{"compound": "Sr4PbTe5", "space_group": "I4/mmm", "method": "r2SCAN+rVV10", "nearest neighbours (Pb–Te) [Å]": 3.29, "nearest neighbours (Sr–Te) [Å]": 3.30}
{"compound": "Tl2InPaSe4", "space_group": "P2/m, #10", "method": "r2SCAN+rVV10", "nearest neighbours (Pa–Se) [Å]": 2.81, "nearest neighbours (In–Se) [Å]": 2.94, "nearest neighbours (Tl–Se) [Å]": 3.23}
{"compound": "Mg10In6Ga", "space_group": "P-31m, #162", "method": "r2SCAN meta-GGA", "nearest neighbours (Mg–Ga) [Å]": 2.82, "nearest neighbours (Mg–In) [Å]": 2.96, "nearest neighbours (Mg–Mg) [Å]": 3.00}
{"compound": "Ho4Ir7Ge6", "space_group": "Im-3m, #229", "method": "r2SCAN meta-GGA", "nearest neighbours (Ir–Ge) [Å]": 2.57, "nearest neighbours (Ho–Ir) [Å]": 2.94}
{"compound": "La3Al2", "space_group": "Immm, #71", "method": "r2SCAN meta-GGA", "nearest neighbours (Al–Al) [Å]": 2.67, "nearest neighbours (La–La) [Å]": 3.11, "nearest neighbours (La–Al) [Å]": 3.26}
{"compound": "Y4NS3", "space_group": "Cmmm, #65", "method": "r2SCAN meta-GGA", "nearest neighbours (Y–N) [Å]": 2.47, "nearest neighbours (Y–S) [Å]": 2.70}
{"compound": "C17H14N4S", "space_group": "P21", "method": "r2SCAN+rVV10", "nearest neighbours (H–N) [Å]": 1.01, "nearest neighbours (C–H) [Å]": 1.08, "nearest neighbours (C–N) [Å]": 1.29, "nearest neighbours (C–C) [Å]": 1.37, "nearest neighbours (C–S) [Å]": 1.68}
{"compound": "C19H11N3", "space_group": "P-1, #2", "method": "r2SCAN+rVV10", "nearest neighbours (C–H) [Å]": 1.08, "nearest neighbours (C–N) [Å]": 1.15, "nearest neighbours (C–C) [Å]": 1.35}
{"compound": "Y3Zr2NbN6", "space_group": "C2/m, #12", "method": "r2SCAN meta-GGA", "nearest neighbours (Nb–N) [Å]": 2.28, "nearest neighbours (Zr–N) [Å]": 2.28, "nearest neighbours (Y–N) [Å]": 2.40}
{"compound": "Ag3Ge4Te8", "space_group": "C2/m, #12", "method": "r2SCAN+rVV10", "nearest neighbours (Ge–Te) [Å]": 2.84, "nearest neighbours (Ag–Te) [Å]": 2.88}
{"compound": "SrIrGa6", "space_group": "P4/mmm", "method": "r2SCAN meta-GGA", "nearest neighbours (Ga–Ga) [Å]": 2.47, "nearest neighbours (Ir–Ga) [Å]": 2.55, "nearest neighbours (Sr–Ga) [Å]": 3.29}
{"compound": "WCrP", "space_group": "Pnma", "method": "r2SCAN meta-GGA", "nearest neighbours (Cr–P) [Å]": 2.28, "nearest neighbours (W–P) [Å]": 2.54}
{"compound": "Rb4Ce3PaS8", "space_group": "R-3m", "method": "r2SCAN+rVV10", "nearest neighbours (Pa–S) [Å]": 2.80, "nearest neighbours (Ce–S) [Å]": 2.87, "nearest neighbours (Rb–S) [Å]": 3.31}
{"compound": "Tl3Sc2VS6", "space_group": "C2/m, #12", "method": "r2SCAN meta-GGA", "nearest neighbours (V–S) [Å]": 2.47, "nearest neighbours (Sc–S) [Å]": 2.59, "nearest neighbours (Tl–S) [Å]": 3.15}
{"compound": "ordered Rb1.5Li0.5UTe3", "space_group": "C2/m, #12", "method": "r2SCAN+rVV10", "nearest neighbours (U–Te) [Å]": 3.07, "nearest neighbours (Li–Te) [Å]": 3.14, "nearest neighbours (Rb–Te) [Å]": 3.59}
{"compound": "TiCoRhAl", "space_group": "F-43m, #216", "method": "r2SCAN meta-GGA", "nearest neighbours (Co–Al) [Å]": 2.59, "nearest neighbours (Ti–Co) [Å]": 2.59, "nearest neighbours (Ti–Rh) [Å]": 2.59}
{"compound": "SrCoSn2", "space_group": "Cmcm", "method": "r2SCAN meta-GGA", "nearest neighbours (Co–Sn) [Å]": 2.66, "nearest neighbours (Sr–Co) [Å]": 3.26}
{"compound": "IrPt3Sn4", "space_group": "P2/m, #10", "method": "r2SCAN meta-GGA", "nearest neighbours (Ir–Sn) [Å]": 2.71, "nearest neighbours (Pt–Sn) [Å]": 2.72}
{"compound": "Ba2Al3Si2", "space_group": "C2/m, #12", "method": "r2SCAN meta-GGA", "nearest neighbours (Al–Si) [Å]": 2.51, "nearest neighbours (Al–Al) [Å]": 2.57, "nearest neighbours (Ba–Si) [Å]": 3.40}
{"compound": "La2Au4ZnBi", "space_group": "P-3m1, #164", "method": "r2SCAN meta-GGA", "nearest neighbours (Au–Zn) [Å]": 2.84, "nearest neighbours (Au–Au) [Å]": 2.96, "nearest neighbours (La–Au) [Å]": 3.01, "nearest neighbours (Au–Bi) [Å]": 3.02}
{"compound": "WMo3Se2S6", "space_group": "P3m1", "method": "r2SCAN+rVV10", "nearest neighbours (Mo–S) [Å]": 2.41, "nearest neighbours (W–S) [Å]": 2.41, "nearest neighbours (Mo–Se) [Å]": 2.51}
{"compound": "CaPdSb", "space_group": "P-6m2, #187", "method": "r2SCAN meta-GGA", "nearest neighbours (Pd–Sb) [Å]": 2.66, "nearest neighbours (Ca–Pd) [Å]": 3.27}
{"compound": "BaCa2MgPt", "space_group": "P4/mmm, #123", "method": "r2SCAN meta-GGA", "nearest neighbours (Mg–Pt) [Å]": 2.69, "nearest neighbours (Ca–Pt) [Å]": 2.81, "nearest neighbours (Ba–Ca) [Å]": 3.89}
{"compound": "Cu2AlSeS2", "space_group": "Cc, #9", "method": "r2SCAN meta-GGA", "nearest neighbours (Al–S) [Å]": 2.25, "nearest neighbours (Cu–S) [Å]": 2.25, "nearest neighbours (Al–Se) [Å]": 2.41}
{"compound": "MnF4", "space_group": "Cmce", "method": "r2SCAN+U+rVV10", "nearest neighbours (Mn–F) [Å]": 1.73}
{"compound": "La4PtTe3", "space_group": "Cmmm, #65", "method": "r2SCAN+rVV10", "nearest neighbours (La–Pt) [Å]": 2.95, "nearest neighbours (La–Te) [Å]": 3.18}
{"compound": "YCuF6", "space_group": "R-3, #148", "method": "r2SCAN meta-GGA", "nearest neighbours (Cu–F) [Å]": 1.88, "nearest neighbours (Y–F) [Å]": 2.18}
{"compound": "TiCuP2", "space_group": "P4/nmm, #129", "method": "r2SCAN meta-GGA", "nearest neighbours (Cu–P) [Å]": 2.39, "nearest neighbours (P–P) [Å]": 2.46, "nearest neighbours (Ti–P) [Å]": 2.56}
{"compound": "BaCoIn4", "space_group": "Pmma", "method": "r2SCAN meta-GGA", "nearest neighbours (Co–In) [Å]": 2.54, "nearest neighbours (Ba–Co) [Å]": 3.50}
{"compound": "AgPuSe2", "space_group": "P-421m, #113", "method": "r2SCAN+rVV10", "nearest neighbours (Ag–Se) [Å]": 2.73, "nearest neighbours (Pu–Se) [Å]": 2.89}
{"compound": "YbAg", "space_group": "Pm-3m", "method": "r2SCAN meta-GGA", "nearest neighbours (Yb–Ag) [Å]": 3.13}
{"compound": "Hf4MnIn3", "space_group": "P4/mmm, #123", "method": "r2SCAN meta-GGA", "nearest neighbours (Hf–Mn) [Å]": 2.88, "nearest neighbours (Hf–Hf) [Å]": 3.09, "nearest neighbours (In–In) [Å]": 3.09}